Computed values

Formula & Symmetry & System & Method & Remark & Result \\
\hline
As$_2$CaCrCu & #119 & - & r2SCAN & - & volume dependence of the magnetic moment, ∂ln m/∂ln V 0.44; modulus of hydrostatic compression 61.2 GPa \\
CdO$_4$Ru & #13 & - & r2SCAN & - & mean Bader atomic volume of cadmium 13.9 Å3; mean Bader atomic volume of ruthenium 9.6 Å3; mean Bader atomic volume of oxygen 12.6 Å3 \\
GdCrTeO6 & P-31c & at 300 K & r2SCAN+U & - & median mean free path Λ of thermal energy carriers 39 nm; median phonon group velocity (heat-carrying modes) 2.7 km s⁻¹; median heat-carrier lifetime 14 ps \\
Co$_4$InSc$_5$ & #123 & - & mBEEF & doubtful & net magnetic moment μ 0.16 μ_B/atom \\
BaSr3O4 & Pm-3m & (210) surface, ending in Sr2O2 over BaSrO2, from the bulk band edges & r2SCAN & - & surface electron affinity χ 0.30 eV \\
α-quartz O$_2$Si & #154 & vacancy–As complex ($\mathrm{V_{Si}}$–$\mathrm{As_{Si}}$) & r2SCAN & As_Si–v_Si(-1) has rearranged away from the named sites; the host may rearrange around As_Si–v_Si(-1); the host may rearrange around v_Si(-2) & complex binding energy (energy cost of separating the pair) for ($\mathrm{As_{Si}}$–$\mathrm{V_{Si}}$)$^{-1}$ from $\mathrm{As_{Si}}^{+1}$ + $\mathrm{V_{Si}}^{-2}$ 3.63 eV \\
C$_3$Ge$_8$Si$_5$ & #160 & - & PET-OMAD-S (machine-learned potential) & - & bulk modulus B$_0$ 95 GPa \\
2H-Se$_2$Ta(0001) surface & - & outermost layer Se, subsurface Ta & r2SCAN+rVV10 & - & displacement of surface selenium atoms away from the middle of the slab 0.00 Å \\
As$_{17}$Sb$_{35}$Te$_{48}$ glass & - & - & r2SCAN & a learned potential made the glass & static relative permittivity 42.072 \\
bixbyite In2O3 & Ia-3 & F on O's site next to Ga on In's site & r2SCAN & - & E$_{rel}$ (lowest found at r = 3.83 Å, q = +1, zero at the nearest pair) 0.28 eV; E$_{rel}$ (lowest found at r = 4.03 Å, q = +1, zero at the nearest pair) 0.30 eV; E$_{rel}$ (lowest found at r = 4.28 Å, q = +1, zero at the nearest pair) 0.29 eV; E$_{rel}$ (lowest found at r = 4.3 Å, q = +1, zero at the nearest pair) 0.26 eV; E$_{rel}$ (lowest found at r = 4.31 Å, q = +1, zero at the nearest pair) 0.30 eV; E$_{rel}$ (lowest found at r = 4.34 Å, q = +1, zero at the nearest pair) 0.28 eV \\
As$_3$In$_4$P & #215 & Mg substitutional on In, at the chemical potential limit most favorable to the defect & r2SCAN+rVV10 with HSE06 band edges & - & defect formation energy with E$_F$ halfway between the VBM and CBM 0.66 eV \\
amorphous C52H48 at 1.716 g/cm³ & - & - & r2SCAN+rVV10 & a learned potential made the glass; this method failed its lab check; its conductivities tend to be low & Allen–Feldman thermal conductivity κ$_{AF}$ at T = 600 K 1.21 W/m-K \\
Ba2Pd4AuSn3 & P-4m2 & - & r2SCAN & - & free-carrier plasma energy without interband screening 4.28 eV; minimum Drude plasma frequency over polarization directions 2.71 eV; position of the lowest plasmon resonance 10.89 eV; Q$_{LSP}$ (−ε′/ε″) at 633 nm 0.61; solar absorptivity of the opaque material 39 %; luminous transmittance T$_{lum}$ for a 10 nm thin film 44 % \\
AuBa$_2$Sn & #11 & - & r2SCAN & - & (ρλ)_max (worst transport axis) 74.6 ×10⁻¹⁶ Ω m² \\
As$_2$CrSc & #166 & - & r2SCAN+SOC & - & MAE/V 0.070 MJ/m³; anisotropy energy E$_{ani}$ 0.032 meV per magnetic atom; net spin magnetization 0.46 T \\
Ca2InRh3O8 & R3m & - & r2SCAN & - & Pugh's ductility index (B/G) 4.94; speed of longitudinal sound waves 5.81 km s⁻¹; transverse speed of sound 2.32 km s⁻¹; Debye sound velocity v$_D$ 2.63 km s⁻¹; Θ$_D$ 335 K; minimal lattice thermal conductivity (k$_{min}$) 1.1 W/m-K \\
BiCsMn & #129 & - & r2SCAN+rVV10 & - & electron occupation of the 5p subshell per cesium atom 6.0; occupied Cs 5p band centre relative to the VBM -9.78 eV; electron occupation of the 3d subshell per manganese atom 5.4; occupied Mn 3d band centre relative to the VBM -3.31 eV; electron occupation of the 6s subshell per bismuth atom 1.8; occupied Bi 6s band centre relative to the VBM -10.39 eV \\
AlAsTe & #29 & - & r2SCAN & - & average partial charge on aluminum by Bader partitioning 1.96 e; average partial charge on arsenic by Bader partitioning -1.23 e; average partial charge on tellurium by Bader partitioning -0.73 e \\
MgSSeZn & #160 & Zn-site vacancy & HSE06 & further charges may be stable & charge-state transition level (0/+2) referenced to the VBM 0.59 eV; charge-state transition level (0/+2) under the CBM 2.43 eV; charge-state transition level (-1/0) referenced to the VBM 1.02 eV; charge-state transition level (-1/0) under the CBM 2.00 eV; charge-state transition level (-2/-1) referenced to the VBM 1.14 eV; charge-state transition level (-2/-1) under the CBM 1.88 eV \\
Ca$_8$Mg$_2$Pd & #12 & - & r2SCAN & - & shear modulus G 10.0 GPa; Young's modulus 26.2 GPa; Poisson's ratio 0.31; ρ 2.08 g cm⁻³; modulus of hydrostatic compression 23.1 GPa; Ranganathan–Ostoja-Starzewski anisotropy index 0.81 \\
L21 GaNi$_2$Ta & - & - & r2SCAN & - & net magnetic moment μ 0.00 μ_B/atom \\
SbZr$_3$ & #82 & - & r2SCAN & - & electron occupation of the 4d subshell per zirconium atom 3.1; centre of gravity of the occupied Zr 4d states with respect to the Fermi energy -1.44 eV; electron occupation of the 5s subshell per antimony atom 1.4; centre of gravity of the occupied Sb 5s states with respect to the Fermi energy -10.29 eV; electron occupation of the 5p subshell per antimony atom 3.6; centre of gravity of the occupied Sb 5p states with respect to the Fermi energy -3.72 eV \\
BaMg$_5$Sn$_2$(011) surface & #71 & - & r2SCAN & - & vacuum work function 2.24 eV \\
BaZn2F6 & P-31m & - & r2SCAN & - & net magnetic moment μ 0.00 μ_B/atom \\